compound; space group; functional; perceptual lightness L*; a*; CIE b*; C*_ab
Ga2 Pd9 Sn1; No. 123; r²SCAN; 85; 0.00; 3; 3
Bi1 Ni2 Te2; No. 166; r2SCAN+rVV10; 81; -1; -3; 3
Cu4 Ga2 Zr3; No. 12; r²SCAN; 75; 2; 4; 5
F6 Ga1 Li1 Yb1; No. 163; r²SCAN; 22; -2; -8; 8